{"formula": "TiB3", "sg": "R-3m", "xc": "DFT-PBEsol", "cell volume (hexagonal axes) [Å³]": 200.8, "number of atoms in the cell": 24}
{"formula": "YRhZnCd₃", "sg": "R3m", "xc": "SOGGA", "volume of the unit cell (hexagonal axes, Z = 3) [Å³]": 331.2}
{"formula": "Be2SnS4", "sg": "I-4", "xc": "DFT-r2SCAN", "cell volume (Z = 2) [Å³]": 267.5}
{"formula": "tetradymite-type Sb2Te2Se", "sg": "R-3m", "xc": "DFT-r2SCAN", "unit-cell volume (hexagonal axes, 15 atoms) [Å³]": 485.1, "volume per atom [Å³]": 32.34}